According to DFT (PBEsol), orthorhombic MgCd$_{2}$Zn$_{3}$Se$_{6}$ [Pmm2] has a transverse speed of sound in a polycrystal of 1.994 km/s and an elastic Debye temperature of 228.6 K.

At the PET-MAD-S 1.6+D3(BJ) (machine-learned potential) level, trigonal CsLiZrF$_{6}$ [P$\bar{3}$1c] shows a transverse speed of sound in a polycrystal of 1.804 km/s and an elastic Debye temperature of 228.7 K.

At the PET-MAD-S 1.6 (machine-learned potential) level, BaSrGa2 [C2] shows a transverse speed of sound in a polycrystal of 1.659 km/s and an elastic Debye temperature of 166.1 K.

At the PET-OMat-S (machine-learned potential) level, Ge2Nb4GaSiSb4 [I-42m] shows a transverse speed of sound in a polycrystal of 3.021 km/s and an elastic Debye temperature of 372.4 K.

At the PET-OMAD-S (machine-learned potential) level, Li3ScPd4 [Im-3m] shows a transverse speed of sound in a polycrystal of 2.129 km/s and an elastic Debye temperature of 295.2 K.

According to DFT (PBEsol), monoclinic Cs$_{2}$PbSn$_{2}$Te$_{4}$ [C2/m] has a transverse speed of sound in a polycrystal of 1.325 km/s and an elastic Debye temperature of 130.1 K.

At the DFT (LDA) level, monoclinic K$_{2}$CdBr$_{2}$Cl$_{2}$ [C2/m] shows a transverse speed of sound in a polycrystal of 1.726 km/s and an elastic Debye temperature of 188.8 K.

At the DFT (PBEsol) level, orthorhombic Mg$_{2}$PtO$_{4}$ [Cmmm] shows a transverse speed of sound in a polycrystal of 3.212 km/s and an elastic Debye temperature of 476.8 K.

According to SevenNet-l3i5 (machine-learned potential), tetragonal Ba$_{3}$CaAg$_{4}$Se$_{2}$Te$_{2}$F$_{4}$ [I4mm] has a transverse speed of sound in a polycrystal of 1.560 km/s and an elastic Debye temperature of 181.7 K.

According to PET-MAD-S 1.6 (machine-learned potential), orthorhombic PbCdSn$_{2}$Se$_{4}$ [Imma] has a transverse speed of sound in a polycrystal of 1.887 km/s and an elastic Debye temperature of 209.6 K.

According to DFT (PBEsol), orthorhombic K$_{2}$Au$_{2}$Se$_{3}$S [Amm2] has a transverse speed of sound in a polycrystal of 1.405 km/s and an elastic Debye temperature of 157.0 K.

According to SevenNet-l3i5+D3(BJ) (machine-learned potential), Cs2Rb2Li2BiSb [Pm] (remark: doubtful: it relaxed to a cell whose proportions differ from the given one's by over 8%) has a transverse speed of sound in a polycrystal of 1.353 km/s and an elastic Debye temperature of 131.1 K.

At the PET-OMat-S (machine-learned potential) level, Hf2TeSe [Pc] shows a transverse speed of sound in a polycrystal of 2.388 km/s and an elastic Debye temperature of 284.0 K.

At the MACE-MPA-0 (machine-learned potential) level, CaPb3Ag4Bi4 [Cm] shows a transverse speed of sound in a polycrystal of 0.918 km/s and an elastic Debye temperature of 101.1 K.

According to DFT (PBEsol), monoclinic Cu$_{2}$In$_{2}$Se$_{3}$S [C2] has a transverse speed of sound in a polycrystal of 2.056 km/s and an elastic Debye temperature of 241.0 K.

At the PET-MAD-S 1.6 (machine-learned potential) level, monoclinic Cd$_{2}$AsP$_{3}$ [C2] shows a transverse speed of sound in a polycrystal of 2.262 km/s and an elastic Debye temperature of 262.4 K.

According to MACE-MPA-0+D3(BJ) (machine-learned potential), CuAgB2O4 [C2] has a transverse speed of sound in a polycrystal of 2.301 km/s and an elastic Debye temperature of 338.1 K.

At the SevenNet-l3i5 (machine-learned potential) level, monoclinic Lu$_{3}$ScN$_{2}$O$_{3}$ [Cm] shows a transverse speed of sound in a polycrystal of 2.441 km/s and an elastic Debye temperature of 335.4 K.

At the DFT (r2SCAN) level, orthorhombic LaYCu$_{4}$Si$_{4}$ [Cmmm] shows a transverse speed of sound in a polycrystal of 3.572 km/s and an elastic Debye temperature of 464.5 K.

According to MACE-MPA-0 (machine-learned potential), orthorhombic BiGa$_{2}$AlN$_{4}$ [Aem2] has a transverse speed of sound in a polycrystal of 2.705 km/s and an elastic Debye temperature of 381.7 K.

According to DFT (PBEsol), monoclinic Na$_{2}$HgSiS$_{3}$Te [Cm] has a transverse speed of sound in a polycrystal of 1.632 km/s and an elastic Debye temperature of 186.9 K.

According to DFT (LDA), MgYAgAu [I4/mmm] has a transverse speed of sound in a polycrystal of 2.005 km/s and an elastic Debye temperature of 249.6 K.

At the DFT (r2SCAN) level, trigonal Co$_{3}$In$_{2}$ [P$\bar{3}$m1] shows a transverse speed of sound in a polycrystal of 2.358 km/s and an elastic Debye temperature of 311.5 K.

According to SevenNet-l3i5 (machine-learned potential), rhombohedral SrYAl$_{3}$Ga [R3m] has a transverse speed of sound in a polycrystal of 2.390 km/s and an elastic Debye temperature of 286.4 K.